Calculated properties

[PET-OMat-S (machine-learned potential)] hexagonal Mn3Ge (P63/mmc): unit-cell volume = 94.21 Å³, number of formula units Z = 2
[DFT-r2SCAN] TaSi2 (I4/mmm): volume of the conventional unit cell (Z = 2) = 87.00 Å³
[r2SCAN+SOC] Sb2 Sc1 V2 Zr1 (No. 107): unit-cell volume (Z = 2) = 233.1 Å³
[DFT-PBE] Sn2CSi (P3m1): unit-cell volume = 87.45 Å³, number of formula units Z = 1